Calculations on amorphous Ge24In20Te56 with r2SCAN with HSE06's shift (remark: a learned potential made the glass; this method failed a lab check: Tauc gap, between like materials) yield a calculated Tauc gap of 0.550 eV.
Calculations on Ba2Y2O5 in No. 12 with HSE06+BSE yield a binding energy E_b of the lowest-energy direct exciton of 0.602 eV and a refractive index n at 589 nm with electron-hole interaction of 2.031.
With r2SCAN+rVV10, we obtain for VCl3·6H2O in No. 14 a K_0 of 22 GPa.
With r2SCAN+rVV10, we obtain for BaBi2Sb in No. 12 a reflectance dip wavelength of 540 nm and a reflectivity at the dip wavelength of 53 %.
With r2SCAN+rVV10, we obtain for the ZrSeS2 (0 0 1) surface in No. 11 (terminated by 2 S over Zr) a calculated surface electronic gap of 0.87 eV.
Calculations on LuCoGe2 in No. 63 with DFT-r2SCAN yield a 4s-projected electron count per Ge site in the occupied bands of 1.3, a DOS-weighted average of E − E_F over occupied Ge 4s states of -9.34 eV, a 4p-projected electron count per Ge site in the occupied bands of 2.9 and a DOS-weighted average of E − E_F over occupied Ge 4p states of -3.79 eV.
Calculations on the (010) surface of MgNi2O3(O2) in Cmcm (ending in MgO2 over O) with DFT-r2SCAN yield a workfunction of 4.76 eV.
With r2SCAN+U, we obtain for V(PO4)F in P-1 a cell volume per atom of 11.9 Å³/atom.
Calculations on n-type carriers in Mg2Al2Se5 in No. 164 with r2SCAN with spin–orbit coupling yield a peak thermoelectric power factor per relaxation time at 300 K for a thermopower magnitude of 100 μV/K or more of 17 ×10¹⁰ W/(m K² s).
Calculations on Na3HgF6 in No. 146 (under 12 GPa pressure) with DFT-r2SCAN yield a unit-cell parameter a of 5.644 Å, a unit-cell edge length c of 12.70 Å, a density of 5.452 g/cc, a mean nearest-neighbour distance of 2.106 Å, a shortest F–X distance (X in the first shell) of 2.098 Å and a longest center-to-vertex distance in the F coordination polyhedron of 2.248 Å.
Calculations on PtAsO4 in I41md with DFT-r2SCAN yield a N(E_F) including spin-orbit coupling of 0.26 per eV per atom.
With DFT-HSE06, we obtain for Cr on Si's site in amorphous HfSiO4 (mean over sites) (remark: this method missed its lab check; a learned potential made the glass; often inside a band) a 0 → +1 charge transition level above the valence band top, atoms fixed in the relaxed structure of charge state 0 of -0.07 eV, a vertical charge transition level below the CBM, charge 0 to +1 of 5.99 eV, a -1 → -2 charge transition level above the valence band top, atoms fixed in the relaxed structure of charge state -1 of 6.15 eV and a vertical charge transition level below the CBM, charge -1 to -2 of -0.21 eV.